{"compound": "MgCu2Be3", "space_group": "P6/mmm", "method": "r2SCAN", "crystal density [g/cm³]": 4.36, "energy above the convex hull of competing phases [meV/atom]": 68, "atomization energy per atom [eV/atom]": 3.55, "N(EF) [per eV per atom]": 0.26}
{"compound": "tetragonal BaLi2Sb2Sr", "space_group": "P-4m2", "method": "SCAN+rVV10", "electron band mass [mₑ]": 0.94}